Simulation summary

| formula | space group | case | theory | remark | result |
|---|---|---|---|---|---|
| monoclinic Ni2SmB2 | C2/c | - | r2SCAN meta-GGA | - | elastic constant (C44) 81.4 GPa; elastic constant (C55) 83.1 GPa; elastic constant (C66) 61.7 GPa; elastic constant (C15) 0.1 GPa; elastic constant (C25) -16.0 GPa; elastic constant (C35) 9.5 GPa |
| orthorhombic Cd3MgSeTe3 | Pmm2 | +2% uniaxial strain along [010], other dimensions held | DFT (PBEsol) | doubtful | mean electronic relative permittivity 7.857; long-wavelength refractive index (mean over directions) 2.803 |
| glaserite-type V2ScK3O8 | - | - | r2SCAN meta-GGA | - | quadrupole coupling size (V) 3.38 MHz; highest NQR line (V) 0.724 MHz |
| In2S3 | Pbam | sheet, 2 layers | HSE06+D3(BJ) | - | surface electron affinity 4.38 eV |
| tetragonal CuAg2PSe4 | I-4 | point defect V_{Ag}, site 2c at 0 0.5 0.25 | HSE06 hybrid DFT | - | transition level above valence band (0/-1) 0.06 eV; transition level below conduction band (0/-1) 1.22 eV |
| tetragonal Rh3RuZr4 | I4/mmm | - | r2SCAN meta-GGA | - | wavelength (dip in reflectance) 500 nm; reflectance (dip in reflectance) 40 % |
| hexagonal Sn4V6YGe2 | P6/mmm | - | r2SCAN meta-GGA | - | field gradient Vzz (Y) -1.95 ×10²¹ V/m²; field gradient's asymmetry (Y) 0.40; field gradient Vzz (V) -4.22 ×10²¹ V/m²; field gradient's asymmetry (V) 0.86; quadrupole coupling size (V) 5.30 MHz; highest NQR line (V) 1.05 MHz |
| Zn3TeSe2 | Cc | temperature: 900, bands: hse06, carriers: holes, doping: 19 | phonons at Γ and the response to a field (r²SCAN) | - | static permittivity, as AMSET was given it 10.0; polar phonon's effective energy 29 meV |
| tetragonal AlSb | P42/mnm | - | G₀W₀@r²SCAN (with r²SCAN's spin-orbit coupling added) | - | computed least direct gap by G0W0 with spin-orbit coupling 1.58 eV; computed excess of the least direct gap over the band gap by G0W0 with spin-orbit coupling 0.20 eV |
| triclinic C14H16O | P-1 | - | HSE06 hybrid DFT | - | computed least direct gap 4.36 eV; computed band gap with spin-orbit coupling 4.36 eV |
| ScHfIrZn | F-43m | - | r2SCAN meta-GGA | metallic, and in good metals electrons carry most of the heat | bulk over shear modulus 2.44; longitudinal sound speed 4.51 km/s; transverse sound speed 2.32 km/s; mean sound speed 2.60 km/s; Debye temperature 298 K; minimum lattice thermal conductivity 0.76 W/(m K) |
| anduoite (RuAs2) | - | +2% uniaxial strain along [001] | TASK | - | computed smallest direct gap 0.987 eV |
| trigonal In2NbTi3N2 | P3m1 | - | r2SCAN meta-GGA | - | resistivity times mean free path along worst axis 44.3 ×10⁻¹⁶ Ω m²; spin polarisation of current 1 % |
| MgMnRh4Ga2 | P4/mmm | - | r2SCAN meta-GGA | - | states at the Fermi level 0.41 per eV per atom |
| NbTe2 | P63mc | gap: HSE06, wavelength: 365, period: 100, width: 30, height: 300 | Meep, on r²SCAN | a lower bound | wire grid's extinction ratio at 365 nm 65.4 dB |
| orthorhombic Ru6V5Si(010) slab | Cmmm | 19.0 Å film | MACE-MPA-0 (machine-learned potential) | - | surface energy 2.29 J/m2 |